Simulation summary

Formula	Symmetry	Method	Remark	Result
LiRuO2	Pnnm	DFT (r2SCAN)	the magnetic order is undecided	site magnetic moment (max.) 0.15 Bohr magnetons; saturation magnetisation μ_0M_s 0.08 T; magnitude of the spin polarisation P at the Fermi energy 7 %; min(E_non-FM) − EFM 0.0 meV per magnetic atom
rhombohedral H2 In3 Ti9	R-3m, No. 166	DFT (r2SCAN)	-	D_calc 5.96 g/cm^3; formation energy with respect to competing phases 18 meV per atom; E_coh per atom 4.13 eV/atom; density of states at the Fermi energy 0.88 per eV per atom